DFT results

Fe7Ni3 (C2/m) (+2% uniaxial strain along [001], other dimensions held) was studied in PBEsol+DMFT, where its electronic heat capacity coefficient γ equals 221.6 mJ/(mol K²).
Within DFT (r2SCAN), Nb4InC2N (P-6m2) is found to have an energy above hull of 40 meV/atom, a cohesive energy of 6.76 eV/atom, a states at Fermi level of 0.38 per eV per atom, an unenhanced Sommerfeld coefficient of 7.20 mJ/(mol K²) and a density of 8.04 g/cm³.
La3Rh7P4 (C2/m) was studied in DFT (r2SCAN), where its energy above hull equals 102 meV/atom, its cohesive energy equals 5.59 eV/atom, its states at Fermi level equals 0.64 per eV per atom, its unenhanced Sommerfeld coefficient equals 21.3 mJ/(mol K²) and its density equals 8.75 g/cm³.
Within r²SCAN, harmonic, at constant volume, SrH(OH) (P4/nmm) is found to have a harmonic heat capacity at 298 K by r2SCAN of 61.6 J/(mol K).
Within DFT (r2SCAN), Ge11Si18P3 (P1) is found to have an energy above hull of 85 meV/atom, a cohesive energy of 4.23 eV/atom, a states at Fermi level of 0.21 per eV per atom, an unenhanced Sommerfeld coefficient of 15.7 mJ/(mol K²) and a density of 3.47 g/cm³.
InCrO2 (R-3m) was studied in r²SCAN+U, where its energy above hull equals 23 meV/atom, its states at Fermi level equals 0.014 per eV per atom, its unenhanced Sommerfeld coefficient equals 0.12 mJ/(mol K²) and its density equals 6.53 g/cm³.
SrFe4Cm3O12 (Pm) was studied in r²SCAN+U, where its energy above hull equals 16 meV/atom, its states at Fermi level equals 0.16 per eV per atom, its unenhanced Sommerfeld coefficient equals 0.46 ×10⁻⁴ k_B/K per atom, its density equals 8.78 g/cm³, its net moment equals 6.97 μB per formula unit and its formation energy with spin-orbit coupling equals -2.571 eV/atom.
Within PBEsol+DMFT, LaCoSb (I41md) is found to have an electronic heat capacity coefficient γ of 15.105 mJ/(mol K²).
LiV4Ru5 (P4/mmm) was studied in DFT (r2SCAN), where its energy above hull equals 37 meV/atom, its cohesive energy equals 5.45 eV/atom, its states at Fermi level equals 0.64 per eV per atom, its unenhanced Sommerfeld coefficient equals 15.1 mJ/(mol K²) and its density equals 9.05 g/cm³.
BaSbAs2 (C2/m) was studied in r²SCAN+rVV10, where its energy above hull equals 0.0 meV/atom, its cohesive energy equals 3.56 eV/atom, its states at Fermi level equals 0.05 per eV per atom, its unenhanced Sommerfeld coefficient equals 0.52 mJ/(mol K²), its density equals 5.73 g/cm³ and its formation energy with spin-orbit coupling equals -0.777 eV/atom.
the Mg3Ir2RhGa3(10-10) surface (P-62m) (6.3 Å film) was studied in PBEsol+DMFT, where its electronic heat capacity coefficient γ equals 7.659 mJ/(mol K²).
Within PBEsol+DMFT, Ni4In6BiSb (Amm2) is found to have an electronic heat capacity coefficient γ of 15.48 mJ/(mol K²).
Sc6FeRh5 (Immm) was studied in DFT (r2SCAN), where its energy above hull equals 47 meV/atom, its cohesive energy equals 5.54 eV/atom, its states at Fermi level equals 0.26 per eV per atom, its unenhanced Sommerfeld coefficient equals 7.3 mJ/(mol K²) and its density equals 7.13 g/cm³.
Ti6C2N (P42/mnm) was studied in PBEsol+DMFT, where its electronic heat capacity coefficient γ equals 18.639 mJ/(mol K²).
When CaAl2O4 (P21/c) is measured, the standard entropy is 114.22 J/(mol K) (298 K). Within r²SCAN, harmonic, CaAl2O4 (P21/m) is found to have a vibrational entropy at 298 K by r2SCAN of 89.6 J/(mol K), a highest phonon at Γ without the LO shift by r2SCAN of 756 cm⁻¹, a most imaginary phonon (negative, or 0 if there is none) by r2SCAN of 0 cm⁻¹, a lowest optical phonon at Γ (negative if imaginary) by r2SCAN of 157 cm⁻¹, a mean phonon frequency by r2SCAN of 444 cm⁻¹ and a zero-point energy by r2SCAN of 82.7 meV per atom.
Within r²SCAN+rVV10, Ba3Sr2Ir (C2/c) is found to have an energy above hull of 60 meV/atom, a cohesive energy of 3.12 eV/atom, a states at Fermi level of 0.88 per eV per atom, an unenhanced Sommerfeld coefficient of 12.48 mJ/(mol K²), a density of 4.33 g/cm³ and a formation energy with spin-orbit coupling of -0.079 eV/atom.
MnFe8 (R-3) was studied in r²SCAN, harmonic, at constant volume, where its harmonic heat capacity at 298 K by r2SCAN equals 207.0 J/(mol K).
Within PBEsol+DMFT, ZrV4W (F-43m) (at 9 GPa) is found to have an electronic heat capacity coefficient γ of 29.712 mJ/(mol K²).
Na3Ce3InS8 (R-3m) was studied in r²SCAN+rVV10, where its energy above hull equals 54 meV/atom, its cohesive energy equals 4.69 eV/atom, its states at Fermi level equals 0.99 per eV per atom, its unenhanced Sommerfeld coefficient equals 35.0 mJ/(mol K²) and its density equals 3.86 g/cm³.
Within DFT (r2SCAN), Ni4As3SeS4 (R3) is found to have an energy above hull of 29 meV/atom, a cohesive energy of 3.82 eV/atom, a states at Fermi level of 0.31 per eV per atom, an unenhanced Sommerfeld coefficient of 8.9 mJ/(mol K²) and a density of 5.90 g/cm³.
Ti4CN2 (I4/mmm) (on the lattice of Hf4CN2) was studied in PBEsol+DMFT, where its electronic heat capacity coefficient γ equals 18.067 mJ/(mol K²).
Within r²SCAN+rVV10, KNa2Sb (Fm-3m) is found to have an isochoric heat capacity (50 K) of 46.4 J/(mol K), an isochoric heat capacity (100 K) of 78.8 J/(mol K), an isochoric heat capacity (200 K) of 93.6 J/(mol K), an isochoric heat capacity (298 K) of 96.8 J/(mol K), an isochoric heat capacity (600 K) of 99.2 J/(mol K) and an isochoric heat capacity (1000 K) of 99.6 J/(mol K).
Within a learned potential, harmonic, at constant volume, without any electrons' part, on a structure that the potential relaxed and DFT didn't, SrNi7 (P-3) (element: Sr) is found to have a harmonic heat capacity at 298 K by a learned potential of 184.8 J/(mol K).
A sheet of FeRhSe2 (P-4m2) (3 layers) was studied in PBEsol+DMFT, where its electronic heat capacity coefficient γ equals 5.488 mJ/(mol K²).
Within PBEsol+DMFT, Nb2Ta2CN2 (Imm2) is found to have an electronic heat capacity coefficient γ of 7.707 mJ/(mol K²).
Sr3Ga2O6 (I4/mmm) was studied in r²SCAN, harmonic, where its ratio of the lowest phonon gap's upper edge to its lower (1 if there is no gap) by r2SCAN equals 1, its zero-point energy by r2SCAN equals 54.0 meV per atom and its vibrational entropy at 298 K by r2SCAN equals 254 J/(mol K).
Within DFT (r2SCAN), Ba2SeO5 (I4mm) is found to have an isochoric heat capacity (50 K) of 47.2 J/(mol K), an isochoric heat capacity (100 K) of 88.0 J/(mol K), an isochoric heat capacity (200 K) of 131.2 J/(mol K), an isochoric heat capacity (298 K) of 156.8 J/(mol K), an isochoric heat capacity (600 K) of 185.6 J/(mol K) and an isochoric heat capacity (1000 K) of 194.4 J/(mol K).
Within DFT (r2SCAN), CePt4P2 (Pnma) is found to have an energy above hull of 15 meV/atom, a cohesive energy of 5.76 eV/atom, a states at Fermi level of 0.48 per eV per atom, an unenhanced Sommerfeld coefficient of 7.84 mJ/(mol K²), a density of 13.63 g/cm³ and a formation energy with spin-orbit coupling of -0.943 eV/atom.
Ca2Ni7AlP3 (I-4m2) was studied in DFT (r2SCAN), where its energy above hull equals 12 meV/atom, its cohesive energy equals 4.64 eV/atom, its states at Fermi level equals 0.48 per eV per atom, its unenhanced Sommerfeld coefficient equals 14.8 mJ/(mol K²) and its density equals 5.70 g/cm³.
VNi6Sn (P4/mmm) was studied in DFT (r2SCAN), where its energy above hull equals 12 meV/atom, its cohesive energy equals 4.65 eV/atom, its states at Fermi level equals 0.60 per eV per atom, its unenhanced Sommerfeld coefficient equals 11.36 mJ/(mol K²), its density equals 9.25 g/cm³ and its formation energy with spin-orbit coupling equals -0.167 eV/atom.
ordered In0.5Ga0.5P0.75As0.25 (Cmm2) was studied in DFT (r2SCAN), where its lowest optical phonon at the zone centre (negative if imaginary) equals 68.16 cm⁻¹, its heat capacity at constant pressure at 300 K equals 45.22 J/(mol K) and its entropy at 298.15 K equals 60.96 J/(mol K).
NbMn4P2 (P42/mnm) was studied in PBEsol+DMFT, where its electronic heat capacity coefficient γ equals 27.531 mJ/(mol K²).